| crystal | space group | system | method | remark | result |
|---|---|---|---|---|---|
| monoclinic LaV3O9 | P21/m | vanadium self-interstitial | r2SCAN with HSE06 band edges | further charges may be stable | transition level above valence band (+2/0) 2.95 eV; transition level below conduction band (+2/0) 1.25 eV |
| orthorhombic Pd(IO3)2 | Pbca | interstitial Li | DFT-HSE06 | further charges may be stable | transition level above valence band (+1/0) 2.13 eV; transition level below conduction band (+1/0) 0.73 eV |
| ilmenite TiSnO3 | - | O vacancy | r2SCAN+rVV10 with HSE06 band edges | further charges may be stable | transition level above valence band (+2/+1) 0.54 eV; transition level below conduction band (+2/+1) 1.35 eV; transition level above valence band (+1/0) 0.95 eV; transition level below conduction band (+1/0) 0.94 eV |
| monoclinic Sr2Ge3O8 | C2/m | Ge self-interstitial | DFT-HSE06 | - | transition level above valence band (+1/0) 3.54 eV; transition level below conduction band (+1/0) 1.12 eV; transition level above valence band (0/-2) 3.96 eV; transition level below conduction band (0/-2) 0.71 eV |
| antifluorite Mg2C | - | P-on-C substitution | DFT-HSE06 | - | transition level above valence band (+1/0) 1.38 eV; transition level below conduction band (+1/0) 0.02 eV |
| bixbyite In2O3 | Ia-3 | W-on-In substitution | DFT-r2SCAN | at or just beyond a band edge in HSE06 | transition level above valence band (+3/+2) 1.94 eV |
| α-quartz SiO2 | P3221 | Cd on Si's site | DD-RSH-CAM | - | transition level above valence band (-1/-2) 5.65 eV; transition level below conduction band (-1/-2) 5.29 eV |
| orthorhombic TlLaGeSe4 | Pbca | vanadium-on-Ge substitution | r2SCAN+rVV10 with HSE06 band edges | - | transition level above valence band (+1/0) 0.88 eV; transition level below conduction band (+1/0) 1.11 eV; transition level above valence band (0/-1) 1.17 eV; transition level below conduction band (0/-1) 0.82 eV |
| orthorhombic BaYCuTe2Se | Cmcm | interstitial H | r2SCAN+rVV10 with HSE06 band edges | - | transition level above valence band (+1/0) 0.59 eV; transition level below conduction band (+1/0) 0.68 eV; transition level above valence band (0/-1) 0.83 eV; transition level below conduction band (0/-1) 0.44 eV |
| alpha-quartz GeO2 | P3121 | Mg-on-Ge substitution | PBE0 | the host may rearrange around Mg_Ge(0) | transition level above valence band (0/-1) 2.85 eV |
| amorphous ZrO2 | - | electrons trapped by the film itself, mean over sites | DFT-HSE06 | this method failed its lab check; a learned potential made the glass | transition level above valence band (0/-1) 4.61 eV; transition level below conduction band (0/-1) 0.60 eV; transition level above valence band (-1/-2) 4.75 eV; transition level below conduction band (-1/-2) 0.46 eV; transition level above valence band (0/-2) 4.68 eV; transition level below conduction band (0/-2) 0.53 eV |
| monoclinic Sr3B6O11F2 | P21 | B vacancy, site 2a at 0.1 0.86 0.94 | DFT-HSE06 | - | transition level above valence band (+2/+1) 0.81 eV; transition level below conduction band (+2/+1) 6.43 eV; transition level above valence band (+1/0) 2.23 eV; transition level below conduction band (+1/0) 5.02 eV; transition level above valence band (-2/-3) 2.84 eV; transition level below conduction band (-2/-3) 4.40 eV |
| MgSnO3 | R3c | V on Sn's site | r2SCAN with HSE06 band edges | - | transition level above valence band (+1/0) 2.88 eV; transition level below conduction band (+1/0) 1.26 eV; transition level above valence band (0/-1) 3.71 eV |
| Ba3NF3 | P21/m | C on N's site | DFT-HSE06 | - | transition level above valence band (+1/0) 0.96 eV; transition level below conduction band (+1/0) 1.32 eV; transition level above valence band (0/-1) 1.69 eV; transition level below conduction band (0/-1) 0.58 eV |
| pyrite-type GeN2 | - | interstitial H | r2SCAN with HSE06 band edges | - | transition level above valence band (+1/-1) 1.44 eV; transition level below conduction band (+1/-1) 2.42 eV |
| glassy Si3N4 | - | interstitial F, mean over sites | DFT-r2SCAN | the same calculation in HSE06 failed its lab check in oxides; a learned potential made the glass | transition level above valence band (0/-1) 0.09 eV |